Computed values

Q: What does PET-MAD corrected by r²SCAN, by classical dynamics give for trigonal Cu7Se4 (P-3m1)?
A: The log tracer diffusion coefficient of Cu (or its upper limit) at 600 K in the perfect crystal is -5.44 log₁₀ of cm²/s.